First-principles data

compound  space group  system  functional  remark  net moment [μB per atom]
N$_3$YZr$_2$  P$\bar{3}$m1  -  r2SCAN  -  0.00
Ni$_4$Pd$_4$Pt  I4/mmm  -  r2SCAN  -  0.57
BaS$_3$ (barium trisulfide)  P$\bar{4}$2$_1$m  -  HSEsol  -  0.00
alpha-nickel(II) sulfide  -  -  MS2  in its own antiferromagnetic order  0.00
LuNiRbS$_3$  P2$_1$/m  -  r2SCAN+rVV10  -  0.00
GeRhV  F$\bar{4}$3m  -  r2SCAN+rVV10  -  0.00
Co$_2$Ge$_5$Mn$_3$  P3m1  -  r2SCAN  the magnetic order is undecided  1.13
CaMnSi2O6  C2/c  -  r2SCAN+U  -  0.00
MnNbSe$_4$  C2/m  -  r2SCAN+rVV10  -  0.66
Cu2InAlTe4  I-4  -  HSE06  -  0.00
Ca$_4$S$_3$Te  R3m  -  r2SCAN+rVV10  -  0.00
pyrochlore lutetium stannate  -  -  HSE06  -  0.00
Sb$_2$Zn  P$\bar{3}$m1  -  r2SCAN+D4  -  0.00
UO$_3$ (uranium trioxide)  I4$_1$/amd  -  r2SCAN  -  0.00
Mg$_3$Mn$_2$Ni  P4/mmm  -  PBEsol  -  1.07
F$_6$PdY  P$\bar{1}$  -  r2SCAN  -  0.00
MgCrSi2O6  Pbca  -  r2SCAN+U  -  0.00
Ga$_3$Mo$_3$O$_{11}$Tl  P6$_3$mc  -  r2SCAN  -  0.00
In$_{31}$MoO$_{32}$  P4mm  -  r2SCANh  the magnetic order is undecided  0.05
Fe$_4$NZn  C2/c  -  r2SCAN  -  1.70
A15 trivanadium silicide  -  -  HSE06+D3  -  0.23
FeKSe$_2$  C2/c  +1.5% biaxial strain in the (001) plane  PBEsol  -  0.00
RbLiRuF6  P312  (11-20) surface, 7.9 Å film  r2SCAN+rVV10  -  0.37
Ag$_2$CdGeO$_4$  Pbcn  -  r2SCAN  -  0.00
Cu2CrSiSe4  Pmn21  -  r2SCAN  -  0.50
CaCl$_6$Cu$_2$Li  P$\bar{1}$  -  r2SCAN+U  -  0.10
Ag$_2$Gd  I4/mmm  -  vdW-DF2  in its own antiferromagnetic order  0.00
TiRhIrGa  F-43m  -  r2SCAN  -  0.22
Ba2CaCu2MoO8  P4/mmm  -  r2SCAN  -  0.00
AlCoNiPd$_3$  P$\bar{6}$m2  on the lattice of NiAuPd3Al  TASK  -  0.49
N$_8$Y$_5$Zr$_3$  R$\bar{3}$m  -  r2SCAN  -  0.00
CeMnCl6  P4_2nm  -  r2SCAN+U  -  0.62